Computed values

Crystal	Symmetry	Functional	Result
delta-yttrium(II) hydride	Fm3̄m	HSE06+D3	volume of the unit cell (12 atoms) 134.2 Å³
antimony selenide bromide	P3m1	r2SCAN+D3(BJ)	volume of the unit cell 89.72 Å³; number of formula units Z 1; volume per atom 29.91 Å³
inverse spinel dizinc stannate	Imma	r2SCAN+rVV10	volume of the unit cell 321.4 Å³; number of atoms in the cell 28
In₁₇Al₁₈SiP₃₆	Pm	r2SCANh	volume of the unit cell (72 atoms) 1629 Å³; volume per atom 22.62 Å³
Y₃InO₆	Ia3̄	HSEsol	volume of the unit cell 1127 Å³; number of atoms in the cell 80
ordered Ba₀.₅Sr₀.₅TiO₃	P4/mmm	PBEsol	volume of the unit cell 121.8 Å³; number of atoms in the cell 10
Mg₃NiIn	Pmma	r²SCAN	volume of the unit cell 192.0 Å³; number of formula units Z 2
Sr₆Ru₂ZnO₁₂	C2/m	PET-OMat-S (machine-learned potential)	volume of the unit cell 601.6 Å³; number of formula units Z 2; volume per atom 14.32 Å³